First-principles data

## tetragonal ZrCoGe(100) surface (P4/nmm), thickness t = 13.3 Å
LDA results
calculated band gap: 0.00 eV